DFT results

| Compound | Symmetry | System | experiment | Functional | Calculated band gap [eV] |
|---|---|---|---|---|---|
| Sr2NiO3Cl | - | (100) film, about 8 Å thick, with Mn for the outermost Ni | - | HSE06 | 0.7 |
| half-Heusler LiZnAs | F-43m | - | band gap = 1.5 eV (direct) | PBEsol | 0.7 |
| BaPo | Fm-3m, no. 225 | - | - | HSE06 | 2.1 |
| LiMgIrAl | F-43m, no. 216 | - | - | r2SCAN | 0.0 |
| ZnB2O4 | C2/c, no. 15 | - | - | r2SCAN | 5.2 |
| L12 LaPd3 | Pm-3m, no. 221 | - | band gap = 0 eV (a metal, no gap) | r2SCAN | 0.0 |
| Cs2KCd2Cl7 | I4/mmm, no. 139 | - | - | r²SCAN+rVV10 | 3.2 |
| Tl3CuMn2Cl9 | C2/m | - | - | HSE06 | 1.5 |